Computed values

- Nb$_{3}$Ir$_{4}$Ga in I4/mmm, no. 139: BEEF-vdW unit cell volume 253.9 Å³, number of formula units Z 2
- Na3Ba3PBi2 in P-62m: DFT-HSE06 cell volume 309.9 Å³, number of atoms in the cell 9
- LiAg2Al in Fm-3m: DFT-r2SCAN volume of the unit cell (Z = 4) 248.3 Å³
- Zr$_{5}$Pb$_{2}$B$_{8}$ in P$\bar{6}$m2, no. 187: DFT-r2SCAN cell volume (15 atoms) 200.9 Å³
- hafnium dioxide in Pmn2$_{1}$, no. 31: DFT-PBEsol volume of the unit cell (6 atoms) 65.45 Å³
- Hf2Ru5N7 in C2/m: PET-OMAD-S (machine-learned potential) unit cell volume 278.5 Å³, number of formula units Z 2, volume per atom 9.948 Å³
- VRuO$_{4}$ in P2$_{1}$/c, no. 14: SevenNet-0 (machine-learned potential) volume of the unit cell 116.8 Å³, number of formula units Z 2
- MnNiGaSn in F$\bar{4}$3m, no. 216: DFT-PBE unit-cell volume 259.2 Å³, number of atoms in the cell 16, volume per atom 16.20 Å³